First-principles data

When a freestanding sheet of α-tin selenide (1 layer) is calculated with rev-vdW-DF2, the cleaving energy is 0.48 J m⁻².